Calculated properties

## Fe2Pt3Ni2 [C2/m]
r²SCAN results
remark: another spin order may be lower
total magnetic moment: 8.85 μB per formula unit

## Y8Ni2Ru [C2/m]
r²SCAN results
magnetic moment: 0.51 μB per formula unit

## Ag2FeGeSe4 [Pmn21]
r²SCAN results
net magnetic moment: 0.00 μB per formula unit

## Fe<sub>3</sub>CaSi<sub>4</sub>O<sub>12</sub> [C2]
r²SCAN+U results
net magnetic moment: 0.00 μB/formula unit

## CdLi<sub>2</sub>S<sub>2</sub> [Pna2<sub>1</sub>]
r²SCAN+rVV10 results
magnetic moment: 0.00 μB per formula unit

## Ba4SbS2 [Cmcm]
r²SCAN+rVV10 results
magnetic moment: 0.99 μB per formula unit

## Mn<sub>2</sub>CdCsBr<sub>8</sub> [P-3]
r²SCAN+U+rVV10 results
magnetic moment per formula unit: 9.0 μB

## cobalt(II) metasilicate [Pmma]
PBEsol+SOC results
remark: another spin order may be lower
total magnetic moment per formula unit: 2.99 μB

## cubic spinel cadmium dichromium tetraoxide
LAK results
net moment per formula unit: 6.00 μB

## ReMn<sub>3</sub>O<sub>6</sub> [Pc]
r²SCAN results
total magnetic moment: 0.00 μB/formula unit

## Ac2SnO [P4/nmm]
r²SCAN+rVV10 results
total magnetization: 0.00 μB per formula unit

## Al<sub>2</sub>InRb [C2]
r²SCAN results
magnetic moment: 0.00 μB per formula unit

## Co<sub>3</sub>MnV<sub>4</sub> [Im-3m]
r²SCAN results
magnetic moment: 5.82 μB/formula unit

## VZnO<sub>3</sub> [Pnma]
r²SCAN+D3(BJ) results
remark: other calculations of this phase find no net moment
total magnetization: 1.0 μB per formula unit

## B2 TiRu [Pm-3m]
r²SCAN+rVV10 results
total magnetization: 0.00 μB per formula unit

## B2H5Cl [P21]
r²SCAN+D4 results
total magnetic moment: 0.00 μB per formula unit

## ZnFeTa<sub>4</sub> [P4/mcc]
r²SCAN results
total spin moment: 0.00 μB/formula unit

## CdPoO<sub>3</sub> [Pna2<sub>1</sub>]
PBEsol results
magnetic moment per formula unit: 0.00 μB

## Ti3Sn2C2 [P-3m1]
r²SCAN results
total magnetization per formula unit: 0.00 μ_B

## Co<sub>10</sub>NbTi [C2/m]
r²SCAN results
remark: doubtful; another spin order may be lower
net magnetic moment: 13.59 μB/formula unit

## Mn6Bi3SeS2 [C2/m]
HSE06 results
remark: another spin order may be lower
magnetic moment per formula unit: 27.97 μB

## PtIrNiFe<sub>2</sub> [P4mm]
r²SCAN results
remark: the magnetic order is undecided
magnetic moment: 0.6 μB per formula unit

## In<sub>2</sub>PdY [Cmcm]
r²SCAN results
magnetic moment: 0.00 μB/formula unit

## RhGaCa<sub>2</sub>O<sub>6</sub> [P2<sub>1</sub>/c]
r²SCAN results
net moment: 2.0 μB/formula unit